Task: estimate the r2SCAN meta-GGA result for NiSiP₂ (P4̄m2, tetragonal).
Answer: volume of the conventional unit cell 66.78 Å³ and number of atoms in the cell 4

Q: What does r2SCAN meta-GGA give for Ag2CuSbO4 (P1)?
A: The volume of the conventional unit cell (8 atoms) is 116.2 Å³ and the volume per atom is 14.52 Å³.